Computed values

spinel CdRh2O4 by full matrix elements in PBEsol, on HSE06's bands => μe from full e–ph matrix elements 110 cm²/(V s)